Calculated properties

When TiCu7 (P-6m2, No. 187) is calculated with PBEsol+DMFT, the electronic specific heat coefficient Cel/T is 12.072 mJ/(mol K²).
When Cr8Pt (I4/mmm, No. 139) is calculated with PBEsol+DMFT, the electronic specific heat coefficient Cel/T is 35.649 mJ/(mol K²).
We ran r²SCAN on K2CaCu3F12 (C2/m, No. 12) and found that its E_hull is 18 meV/atom, its cohesive energy is 3.92 eV/atom, its DOS at EF is 0.22 per eV per atom, its bare linear specific-heat coefficient γb is 9.2 mJ/(mol K²) and its mass per unit volume is 3.46 g/cc.
When PdAuSb2 (P-3m1, No. 164) (under 2 GPa) is calculated with PBEsol+DMFT, the electronic specific heat coefficient Cel/T is 3.820 mJ/(mol K²).
When RhNiSi3Ge (Cm, No. 8) is calculated with PBEsol+DMFT, the electronic specific heat coefficient Cel/T is 3.750 mJ/(mol K²).
We ran r2SCAN with the coupling to phonons on MoB (I41/amd) and found that its γ (r2SCAN, with SOC correction if any) is 2.03 mJ/(mol K²). In experiments on MoB (phase not stated), the Sommerfeld coefficient is 2.32 mJ/(mol K²).
When VNi6Pt (P-6m2) is calculated with r²SCAN, the E_hull is 112 meV/atom, the cohesive energy is 4.86 eV/atom, the DOS at EF is 1.07 per eV per atom, the bare linear specific-heat coefficient γb is 20.08 mJ/(mol K²), the mass per unit volume is 10.94 g/cc and the DFT+SOC formation energy is -0.081 eV/atom.
We ran r²SCAN on amorphous Ti0.6Si0.4 (remark: a learned potential made the glass) and found that its electronic density of states at the Fermi energy is 0.73 per eV per atom and its γ_bare is 2.0 ×10⁻⁴ k_B/K per atom.